Simulation summary

crystal	space group	case	theory	remark	result	measured
C₃₂H₃₀CoN₂O₁₀	No. 2	-	r2SCAN+rVV10	-	B/G 3.00; longitudinal acoustic velocity 4.03 km s⁻¹; transverse wave speed cT 1.94 km s⁻¹; Debye sound velocity vD 2.18 km s⁻¹; Debye temperature 307 K; minimal lattice thermal conductivity (k_min) 0.99 W/(m K)	-
VIn15	Immm	close pair	DFT-PBEsol	doubtful: the reference from which the result counts may be unsound	pairwise interaction energy ΔE_int (positive = repulsive) -0.382 eV	-
tantalum molybdenum oxide TaMoO₄	No. 109	(100) facet, O termination above TaMoO₂	r2SCAN+U	-	half the trace of the surface stress tensor (tensile positive) -3.5 N/m	-
CuBSeS	No. 9	silicon substituting for boron (Si_B)	DD-RSH-CAM	-	charge-state transition level (-1/+1) referenced to the VBM 2.16 eV; charge-state transition level (-1/+1) under the CBM 0.52 eV	-
selenium monoxide (SeO)	No. 4	-	r2SCAN+rVV10	-	E_f -0.54 eV atom⁻¹	-
aluminum silicide Al₈Si	No. 139	(100) facet, Al₂Si termination above 3 Al	DFT-r2SCAN	-	WF 4.18 eV	-
alpha-GeSe	Pnma	-	HSE06, on the structure from r2SCAN+rVV10, of the electrons alone, at long wavelengths	-	birefringence at the HSE06 level 0.202; HSE06 refractive index 3.503	refractive index = 4.25 (at 589 nm)
MoReS₃Te	No. 6	bismuth substituting for molybdenum (Bi_Mo) (3-fold site), on 1 of 4 sublattice sites	DFT-r2SCAN	doubtful: it includes the strain energy of another functional's geometry	substitution energy 4.05 eV	-
CsKBe2Br6	Cm	-	PET-OMat-S+D3(BJ) (machine-learned potential)	-	E_f -1.59 eV atom⁻¹	-
Ba3CaBi6Se13	P21/m	-	r2SCAN+rVV10	-	average volume of barium atoms by Bader partitioning 26.9 Å^3; average volume of calcium atoms by Bader partitioning 14.1 Å^3; average volume of bismuth atoms by Bader partitioning 24.4 Å^3; average volume of selenium atoms by Bader partitioning 34.1 Å^3	-
hafnium cobalt germanide Hf₆CoGe₂	No. 189	-	DFT-r2SCAN	-	average Bader charge of Hf 0.98 e; average Bader charge of Co -2.18 e; average Bader charge of Ge -1.85 e	-
Cs₂TlNiOF₅	No. 107	-	r2SCAN+U	-	formation energy relative to the convex hull 108 meV atom⁻¹; density 6.18 g/cm^3; spin-orbit-corrected formation energy per atom -2.231 eV atom⁻¹	-
calcium scandium tantalum oxide Ca₂ScTaO₆	No. 11	at T = 600 K	DFT-r2SCAN	-	κL along a in a single 100 nm grain 2.1 W/(m K); lattice thermal conductivity along the b axis within a single 100 nm grain 2.6 W/(m K); intragranular κ_lat along the c axis (grain size 100 nm) 2.0 W/(m K)	-
zirconium vanadium oxide ZrVO₄	No. 65	-	r2SCAN+U	-	calculated band gap 0.96 eV	-
a-Sr₂₀Ti₂₀O₆₀	-	aluminum substituting for titanium (Al_Ti)	DFT-HSE06	this method missed its lab check; a learned potential made the glass	spread (1σ) across sites of the vertical defect level above Ev for charge 0 to -1 0.35 eV	-
lead titanium oxide PbTi₃O₇	No. 166	-	DFT-HSE06	-	ε∞ 6.03; min. optical phonon freq. (Γ point) -189 cm⁻¹; highest zone-centre phonon wavenumber with the longitudinal-optical (LO) correction 836 cm⁻¹	-
Sr₃GeO₅	No. 215	at p = 20 GPa	DFT-PBEsol	-	lowest zone-centre optic mode frequency (negative when imaginary) -52.80 cm⁻¹	-
In2AlCrO6	R3	-	r2SCAN+U	-	E_f -2.36 eV atom⁻¹	-
potassium copper indium selenide K₂CuIn₃Se₆	No. 15	-	r2SCAN+D3	-	unit cell dimension a 11.467 Å; lattice parameter b 11.475 Å; unit-cell parameter c 21.201 Å; ∠(a, c) 97.86 deg	-
LaRuAl5	P4/mmm	-	DFT-r2SCAN	-	imaginary part of the dielectric constant due to interband transitions at 3 eV 15; imaginary part of the dielectric constant due to interband transitions at 5 eV 7.8	-
MgCd2ZnS4	I-4	temperature: 300, mass of: S, mass: 79.0	Boltzmann equation in r2SCAN+rVV10, with S's mass set to 79	-	coherence fraction κC/(κP + κC) at 300 K from r2SCAN BTE calculations with one element's mass modified 1.40 %; Γ_4ph/Γ_total of heat-carrying phonons at 300 K (r2SCAN, BTE, mass of one element changed) 15.4 %; phonon MFP at 50% κL accumulation at 300 K from the r2SCAN BTE with the atomic mass of one element modified 130.7 nm; a-axis lattice thermal conductivity κ_lat at 300 K with mass substitution on one element (r2SCAN, phonon BTE) 6.76 W/(m K); b-axis lattice thermal conductivity at 300 K (BTE, r2SCAN) with the atomic mass of one element changed 6.76 W/(m K); κph ∥ c (300 K, phonon BTE, DFT-r2SCAN, modified mass for one element) 6.21 W/(m K)	-
barium tin tetrafluoride (BaSnF₄)	No. 123	-	DFT-PBEsol	-	lowest zone-centre optic mode frequency (negative when imaginary) -115.7 cm⁻¹; average high-frequency dielectric constant 3.065; long-wavelength refractive index n∞ averaged over polarisation directions 1.751; birefringence (ne − no) -0.037	-
intermetallic CrAl	No. 74	(110) facet, 8.6 Å thin film	DFT (LDA)	doubtful	near-Fermi-level density of states (DOS, window half-width ≈ 0.2 eV) 0.760 states/eV per atom; spin polarization around the Fermi energy 5.12 %; maximum site-projected spin moment 2.827 Bohr magnetons	-
intermetallic MgPt₂In	No. 139	(001)-plane biaxial strain: -3%	DFT (LDA)	-	near-Fermi-level density of states (DOS, window half-width ≈ 0.2 eV) 0.215 states/eV per atom; Fermi-surface average of vF 11.40 10⁵ m/s; strain energy 24.14 meV atom⁻¹; mean in-plane stress (negative in compression) -8.522 GPa	-
In₅N₂P₃	No. 8	(010) facet, 5.8 Å thin film	DFT-r2SCAN	-	surface electron affinity (EA) 4.34 eV	-
ordered Sn₀.₂₅Ge₀.₅Si₀.₂₅Se₂	No. 3	-	MS1	-	E_f -0.32 eV atom⁻¹	-
indium tungsten selenide InW₄Se₈	No. 216	-	DFT-r2SCAN	-	magnetic moment 0.08 μB per atom	-
Na2UF8	I4/mmm	-	DFT-HSE06	-	calculated band gap 4.67 eV	-
barium niobium zirconium oxide Ba₃Nb₂ZrO₉	No. 164	-	MS-B86bl	doubtful: it includes the strain energy of another functional's geometry	E_f -2.90 eV atom⁻¹	-
intermetallic Ba₂Ag₃ZnBi₄	No. 115	-	r2SCAN+rVV10	-	imaginary part of the dielectric constant due to interband transitions at 0.5 eV 35; imaginary part of the dielectric constant due to interband transitions at 0.75 eV 19; imaginary part of the dielectric constant due to interband transitions at 1 eV 14; imaginary part of the dielectric constant due to interband transitions at 1.25 eV 9.7; imaginary part of the dielectric constant due to interband transitions at 1.5 eV 10; imaginary part of the dielectric constant due to interband transitions at 2 eV 17	-
magnesium silver indium selenide Mg₂AgInSe₄	No. 121	(100)-plane biaxial strain: -0.75%	PET-OMat-S (machine-learned potential)	-	lowest zone-centre optic mode frequency (negative when imaginary) 43.64 cm⁻¹	-
KSc₈Hf₄C₉Cl₆	No. 12	-	DFT-r2SCAN	-	magnetic moment 0.00 μB per atom	-